* TmOs2Si2 (space group I4/mmm): r2SCAN meta-GGA cell volume 163.7 Å³, number of formula units Z 2, volume per atom 16.37 Å³
* GaAl₃N₃As (space group #8): TM cell volume 212.5 Å³, number of atoms in the cell 16